First-principles data

vanadium oxide (V2O) (P-3m1)
functional: mBEEF
cell volume (Z = 1): 31.16 Å³